Simulation summary

- BGa₅InN₇ (space group #160): PET-OMAD-S (machine-learned potential) formation energy -0.41 eV/atom